Calculated properties

Task: estimate the r2SCAN meta-GGA result for VMn3 (space group Pm-3m).
Answer: conventional cell volume 44.59 Å³, number of formula units Z 1 and volume per atom 11.15 Å³